First-principles data

r²SCAN predicts that Ca2ScHfP4 (P2/m) has an elastic tensor component C44 of 61.0 GPa, an elastic tensor component C55 of 59.7 GPa, an elastic tensor component C66 of 47.7 GPa, an elastic tensor component C15 of -22.1 GPa, an elastic tensor component C25 of 22.8 GPa and an elastic tensor component C35 of -0.7 GPa.
r²SCAN predicts that YMnNiC2 (I-4m2) has a NN Mn–C separation of 1.95 Å, a NN Ni–C separation of 1.95 Å and a NN Y–C separation of 2.82 Å.
r²SCAN predicts that Ti2Co3Ir3 (Pmmm) has a total magnetic moment per atom of 0.00 μ_B/atom.
HSE06 predicts that NaAuH2 (R-3m) has a calculated direct band gap of 2.75 eV, a calculated fundamental gap including spin–orbit effects of 2.48 eV and a calculated minimum direct band gap with spin-orbit coupling of 2.57 eV.
r²SCAN gives amorphous Co83Nb12Ta5 (remark: a learned potential made the glass; some cells are partly ordered) a ρ of 9.53 g/cm3.
r²SCAN predicts that LaYCu2O2Te2 (P4mm) has a refractive index for light polarized perpendicular to the c axis of 2.909 and a refractive index nc (E ∥ c) of 2.699.
HSE06 predicts that Au2O(SeO3)2 (Pba2) has a calculated direct band gap of 3.00 eV, a calculated fundamental gap including spin–orbit effects of 3.04 eV and a calculated minimum direct band gap with spin-orbit coupling of 3.06 eV.
r²SCAN predicts that YZrFeGe2 (C2/m) has a V/N of 18.2 Å3/atom.
r2SCAN+rVV10 predicts that AuZn(110) [Pm-3m] on BST50(100) [I4mm] [perovskite (110)] has a shortest nearest-neighbour distance across the interface of 1.92 Å and an interface dipole of 0.94 eV.
PBEsol predicts that Li2NbVS4 (P-6m2) has a ΘD (elastic) of 532.9 K.
r²SCAN predicts that vaesite (NiS2) has a specific heat capacity at room temperature of 0.543 J g⁻¹ K⁻¹.
r2SCAN and r2SCAN+rVV10 predicts that Sr3As4 (Fdd2) has a maximum Pockels coefficient r_max of 4.06 pm/V, a max. electro-optic FOM (n³r) of 120 pm/V and a largest electro-optic n³r normalised to the permittivity along the field of 7.57 pm/V.